DFT results

compound & space group & case & method & remark & result & measured \\
\hline
CsXeF5 & Pnma & (101) surface & r²SCAN+rVV10 & - & surface formation energy 0.27 J/m^2 & - \\
Cu(OH)F & P21/c & - & r²SCAN+rVV10 & - & √⟨u_a²⟩ of Cu at 298 K 0.100 angstrom; square root of the b-axis mean-square displacement of Cu at 298 K 0.090 angstrom; root-mean-square displacement of copper along the c axis at 298 K 0.086 angstrom; √⟨u_a²⟩ of O at 298 K 0.095 angstrom; square root of the b-axis mean-square displacement of O at 298 K 0.096 angstrom; root-mean-square displacement of oxygen along the c axis at 298 K 0.094 angstrom & - \\
amorphous Hf51Al49 oxynitride with 36% N & - & - & r²SCAN+rVV10 & a learned potential made the glass; this method failed its lab check; its conductivities tend to be low & thermal conductivity (Allen-Feldman, 300 K) 0.838 W m-1 K-1; 300 K thermal diffusivity 0.337 mm²/s & - \\
cubic Pd-Au-Bi compound PdAu2Bi & F-43m & - & r²SCAN & - & PDOS(E_F) of palladium 4d orbitals per eV per atom of Pd 0.19; PDOS(E_F) of gold 5d orbitals per eV per atom of Au 0.063; PDOS(E_F) of bismuth 6s orbitals per eV per atom of Bi 0.019; PDOS(E_F) of bismuth 6p orbitals per eV per atom of Bi 0.33 & - \\
monoclinic sodium titanium vanadium fluoride (Na4TiVF10) & C2/m & - & PBEsol & - & ρ 2.875 g/cm³; avg. NN distance r_NN 2.035 angstrom; a-axis lattice constant 6.673 angstrom; length of lattice vector b 10.53 angstrom; c-axis lattice parameter 6.676 angstrom; conventional unit-cell parameter β 110.4 deg & - \\
KLi2SrH5 & P4/mmm & - & r²SCAN & - & shortest Li–H bond length 1.82 angstrom; shortest Sr–H bond length 2.51 angstrom; shortest K–H bond length 2.83 angstrom & - \\
tetragonal Rh-Zn-Al compound Rh4ZnAl3 & I4/mmm & - & r²SCAN & - & lightness (L*) 76; a* (CIELAB colour) 1; CIELAB b* 2; CIE 1976 a,b chroma 2 & - \\
Zr2(PO4)2(SeO4) & Cc & - & r²SCAN & - & computed direct band gap 4.16 eV & - \\
Rb2La2US6 & C2/m & - & r²SCAN+rVV10 & - & energy above the hull (EAH) 46 meV atom⁻¹; cohesive energy 5.20 eV per atom; ρ 4.14 g/cm³; E_form (SOC) -2.062 eV per atom & - \\
orthorhombic LaGeBi & Cmcm & - & r²SCAN+rVV10 & - & Im ε_inter at ħω = 3 eV 15; Im ε_inter at ħω = 5 eV 8.8 & - \\
tetragonal ordered CdSe0.5Te0.5 & P-4m2 & - & r²SCAN & - & computed smallest direct gap 0.914 eV & - \\
junction between Sr0.5Pb0.5Sn0.75Ti0.25O3 and KTaO3, pseudomorphic on KTaO3(001) & - & - & a dielectric-dependent hybrid+SOC & this method failed a lab check: barrier for electrons & conduction band offset ΔE_c (positive if lower in the first layer) -1.051 eV & - \\
monoclinic strontium platinum arsenide (Sr2PtAs2) & C2/m & - & r²SCAN+rVV10 & - & elastic constant C44 34.6 GPa; elastic constant C55 44.3 GPa; elastic constant C66 26.4 GPa; elastic constant C15 -13.3 GPa; elastic constant C25 -0.1 GPa; elastic constant C35 -6.6 GPa & - \\
Li(H2SeO3)(HSeO3) & Pc & on the r2SCAN structure & G₀W₀@r²SCAN & - & computed direct band gap 7.34 eV & optical gap 4.9 eV (single crystal, 298 K, approximate value, optical absorption edge) \\
ZnInAsTe & R3m & - & HSE06 & - & computed direct band gap 0.94 eV & - \\
tetragonal yttrium scandium zinc carbide (Y2ScZnC) & P4/mmm & - & r²SCAN & - & Im ε_inter at ħω = 0.5 eV 23; Im ε_inter at ħω = 0.75 eV 19; Im ε_inter at ħω = 1 eV 18; Im ε_inter at ħω = 1.25 eV 16; Im ε_inter at ħω = 1.5 eV 17; Im ε_inter at ħω = 2 eV 10 & - \\